Simulation summary

Boltzmann equation in r2SCAN+rVV10 run on NpTl4O5 (I4/m, #87) finished: r2SCAN BTE coherent share of κ_lat at room temperature = 19.57 %, mean ratio of phonon line width to phonon frequency at room temperature (DFT-BTE, r2SCAN) = 7.31 %
DFT (r2SCAN) run on MgCu5 (R32) finished: density of states at the Fermi level = 0.29 per eV per atom